Simulation summary

* BaHo₃(OH)₁₀F·H₂O [P1, no. 1]: r²SCAN (remark: 4f moments left out) net moment 0.00 μB/formula unit
* Mg₁₁Zn₄InS₁₆ [I4̄2m, no. 121]: r²SCAN net moment 0.00 μB/formula unit
* Pb₂HgBr₆ [C2/m, no. 12]: optB86b-vdW net moment 0.00 μB/formula unit
* KGaO₂ [P2₁2₁2₁, no. 19]: r²SCAN net moment 0.00 μB/formula unit
* LaRhAl₄Si₂ [R3̄m, no. 166]: r²SCAN net moment 0.00 μB/formula unit
* InVSi₂S₂ [P4mm, no. 99]: GGA-PBE (remark: another spin order may be lower) net moment 0.67 μB/formula unit
* Mn₃P₄ [C2/m, no. 12]: r²SCAN net moment 0.00 μB/formula unit
* CdCrCl₄ [I4₁md, no. 109]: GGA-PBE net moment 4.00 μB/formula unit
* DyRh₂In [Fm3̄m, no. 225]: GGA-PBE (remark: 4f moments left out) net moment 0.00 μB/formula unit
* Y₄MgGaSi₂ [I4/mcm, no. 140]: r²SCAN (remark: the magnetic order is undecided) net moment 0.5 μB/formula unit
* ZrOsB₂ [Pnma, no. 62]: r²SCAN net moment 0.00 μB/formula unit
* Sc₂InN [P6₃/mmc, no. 194]: r²SCAN net moment 0.00 μB/formula unit